Calculated properties

compound	space group	theory	size of the largest magnetic moment inside any manganese atomic sphere [μ_B]	size of the largest magnetic moment inside any chromium atomic sphere [μ_B]
monoclinic MgMn₃CrO₈ (magnesium manganese chromium oxide)	#12	HSE06	3.33	2.46